Calculated properties

Within DFT-HSE06, tetragonal As1 Cs1 N2 Zn4 [P4/mmm] is found to have a calculated band-gap energy of 0.25 eV.
Within HSE06+D3(BJ), monoclinic C₆H₁₆ClIN₂Zn [C2/c] is found to have a calculated band-gap energy of 5.93 eV.
Within DFT-r2SCAN, cubic Cu1 O6 Sc3 [Ia3̄] is found to have a calculated band-gap energy of 1.20 eV.
Within DFT-HSE06, (NH4)2Co(SO4)2·6H2O [P21/c] is found to have a calculated band-gap energy of 5.08 eV.
Within DFT-HSE06, trigonal Cl6 Ge1 Sc1 Tl1 [P312] is found to have a calculated band-gap energy of 4.06 eV.
Within DFT (LDA), cubic Ga1 Li3 [Fm3̄m] (-3.6% biaxial strain parallel to (110), zero out-of-plane strain) is found to have a calculated band-gap energy of 0.00 eV.
Within DFT-HSE06, monoclinic Mg1 O20 V8 [Pm] is found to have a calculated band-gap energy of 0.00 eV.
In experiments on MgSe (zincblende, F-43m), the band gap is 4.0 eV. Within GW (G0W0 from r2SCAN), tetragonal magnesium selenide (MgSe) [P4₂/mnm] is found to have a calculated band-gap energy of 4.47 eV.